α-TiAu
functional: HSE06
ΔH_f: -0.42 eV per atom

Ba2LaPdO6 (Fm-3m)
functional: r²SCAN
average Bader charge of Ba: 1.59 e
average Bader charge of La: 2.05 e
average Bader charge of Pd: 1.65 e
average Bader charge of O: -1.15 e

AlB2-type YSi2(10-11) deposited on hexagonal Dy(0001)
functional: r2SCAN+rVV10
ideal work of separation: 2.33 J m⁻²
smallest cross-interface atomic separation: 2.84 angstrom
Φ(YSi2) − Φ(Dy): 0.75 eV

C2H13NO12Se2U (No. 2)
functional: r2SCAN+rVV10
bulk elastic modulus: 26 GPa

1L-α-In2Se3 (tetrahedral In down) supported on Ti(0001)
functional: r2SCAN+rVV10 with HSE06 band edges
remark: the sheet didn't stay whole; this method failed a lab check: a barrier's change between two contacts, against spectra
Schottky barrier height for electrons: 0.795 eV
Schottky barrier height for holes: 0.742 eV

LiBaP (P63/mmc)
functional: r2SCAN + SOC
intrinsic carrier concentration n_i at T = 900 K: 3.6e+16 cm^-3

Ra2InZrO6 (No. 225)
functional: r²SCAN
computed band gap of the insulating spin channel: 5.33 eV

ordered Bi2Te2Se0.5S0.5 (No. 10)
functional: vdW-DF2
ΔH_f: -0.30 eV per atom

RbDyS2 (No. 166), V_Dy defect
functional: r2SCAN+rVV10 with HSE06 band edges
remark: further charges may be stable
free-to-bound emission linewidth at 300 K (electron capture in charge state -2): 0.41 eV

C9H19B10N (No. 2)
functional: r2SCAN + SOC
valence-band spin splitting Δ_v: 0.00 meV
VB spin-splitting coefficient α: 0.00 eV Å
conduction-electron spin splitting: 0.00 meV
CB spin-splitting coefficient α: 0.00 eV Å

NaBaSbSe3 (P21/c)
functional: r2SCAN+rVV10 shifted to the HSE06 gap
computed optical absorption onset relative to E_g: 0.07 eV
direct-transition absorption onset at α = 10 × 10⁴ cm⁻¹: 2.81 eV
α at 589 nm (direct transitions only): 0.00 per μm
ideal solar cell efficiency for a 0.5 μm thick absorber with direct absorption only: 16.6 %

Sc4GeSe3 (No. 139)
functional: r²SCAN
phonon energy ħω below which 50% of the resistivity ρ(77 K) arises: 19 meV